DFT results

We ran r2SCAN meta-GGA on a (110) slab of ZnBe3Te4 (space group P-43m) (ZnBeTe2 termination above Be2Te2, from the bulk band edges) and found that its surface IP is 5.36 eV.
We ran r2SCAN meta-GGA on a (112) slab of LiZnAlSb2 (space group P-4m2) and found that its surface IP is 4.44 eV.
When a (02-21) slab of Ba3CaPdO6 (space group R-3c) (O termination above O and Ba, from the bulk band edges) is calculated with HSE06 hybrid DFT, the surface IP is 5.21 eV.
When a (101) slab of scheelite-type CaMoO4 (4.7 Å thick layer) is calculated with DFT (PBEsol), the surface IP is 7.29 eV.
When a (10-11) slab of Cs3In2Br9 (space group P63/mmc) (Br (out of CsBr) termination above Cs (out of CsBr) and Cs2Br6, from the bulk band edges) is calculated with HSE06 hybrid DFT, the surface IP is 6.93 eV.
We ran r2SCAN meta-GGA on a (10-10) slab of ZnS (space group P3m1) (Zn3S3 termination above Zn3S3, from the bulk band edges) and found that its surface IP is 6.53 eV. When ZnS (phase not stated) is measured, the surface ionisation energy is 7.5 eV (photothreshold).
When a (100) slab of SrY2O4 (space group Pnma) (a half-occupied layer of Sr termination above O, from the bulk band edges) is calculated with r2SCAN meta-GGA, the surface IP is 3.84 eV.
When a (0001) slab of NiF3 (space group R-3) (a half-occupied layer of Ni termination above 3 F, from the bulk band edges) is calculated with HSE06 hybrid DFT (remark: The electron affinity lies outside the usual range, so it may be wrong), the surface IP is 11.36 eV.
When a nanosheet of ZrNI (keeping the UNI lattice) is calculated with PBEsol+U, the IP is 6.20 eV.
When a (011) slab of GaAl3N4 (space group Pm) (GaAlN2 termination above Al2N2, from the bulk band edges) is calculated with HSE06 hybrid DFT, the surface IP is 6.61 eV.
When a (210) slab of MgCd4S5 (space group I-4) is calculated with r2SCAN meta-GGA, the surface IP is 6.33 eV.
When a nanosheet of SnB2O3F2 (space group P31m) (thickness 1 layer) is calculated with HISS (remark: doubtful), the surface IP is 12.03 eV.
When a (10-1) slab of YCu2ScS4 (space group P21/m) is calculated with r2SCAN meta-GGA, the surface IP is 5.15 eV.
When the (102) surface of Cu4CdZnSn2S8 (space group P-42m) (ending in half a plane of S over Cu2CdSnS4, from the bulk band edges) is calculated with r2SCAN meta-GGA, the surface IP is 5.44 eV.
We ran HSE06 hybrid DFT on a (10-1) slab of BaGeS3 (space group P21/c) (BaS termination above S, from the bulk band edges) and found that its surface IP is 5.58 eV.
When a (001) slab of Ba2TeSe5 (space group Cm) (2 Se termination above Ba, from the bulk band edges) is calculated with r2SCAN+rVV10, the surface IP is 4.64 eV.
When a (100) slab of rocksalt MnO (space group Fm-3m) is calculated with r2SCAN+U, the surface IP is 4.28 eV.
When a (110) slab of GaTiTaO6 (space group P-421m) is calculated with r2SCAN meta-GGA, the surface IP is 7.92 eV.
When a (001) slab of CrVO4-type VPO4 (space group Cmcm) (a half-occupied layer of V termination above O, from the bulk band edges) is calculated with HSE06 hybrid DFT, the surface IP is 6.15 eV.
We ran HSE06 hybrid DFT on a (10-10) slab of RbMg(CO3)F (space group P-62m) (O termination above Rb, from the bulk band edges) and found that its surface IP is 7.43 eV.
When a (103) slab of Sr2Ca2P2O (space group I4/mmm) (a half-occupied layer of Sr2Ca termination above P, from the bulk band edges) is calculated with r2SCAN meta-GGA, the surface IP is 2.03 eV.
We ran TPSS on the (010) surface of KCl2 (space group C2/m) (10.8 Å film) and found that its surface IP is 5.64 eV.
When a (001) slab of Sr4LaAsSe4 (space group I4/mmm) is calculated with r2SCAN+rVV10, the surface IP is 3.53 eV.
We ran r2SCAN+U on a (001) slab of CaFe5O7 (space group Cmcm) (O termination above Fe, from the bulk band edges) and found that its surface IP is 5.05 eV.